Compound, Symmetry, Theory, Result
Ca2 Ir3 Zr1, "P63/mmc, hexagonal", r2SCAN, ωp 3.8 eV; Fermi velocity vF (rms) 0.35 ×10⁶ m/s; electron–phonon coupling-weighted log-average phonon energy ħω_log 7.8 meV; ħω̄_2 9.3 meV; product λ⟨ω²⟩ of electron-phonon coupling strength and mean-square phonon energy 170 meV²; phonon energy at which the cumulative electron-phonon coupling λ(ω) reaches half its total 6.9 meV
TaMo3, Immm, r2SCAN, ωp 7.2 eV; Fermi velocity vF (rms) 0.86 ×10⁶ m/s; electron–phonon coupling-weighted log-average phonon energy ħω_log 22 meV; ħω̄_2 24 meV; product λ⟨ω²⟩ of electron-phonon coupling strength and mean-square phonon energy 130 meV²; phonon energy at which the cumulative electron-phonon coupling λ(ω) reaches half its total 24 meV
CoIn3, P42/mnm, r2SCAN, ωp 2.3 eV; Fermi velocity vF (rms) 0.43 ×10⁶ m/s; electron–phonon coupling-weighted log-average phonon energy ħω_log 11 meV; ħω̄_2 14 meV; product λ⟨ω²⟩ of electron-phonon coupling strength and mean-square phonon energy 39 meV²; phonon energy at which the cumulative electron-phonon coupling λ(ω) reaches half its total 11 meV
ThCr2Si2-type YIr2Si2, -, r2SCAN, "ħω_p,a 3.9 eV; c-axis plasma frequency 5.5 eV"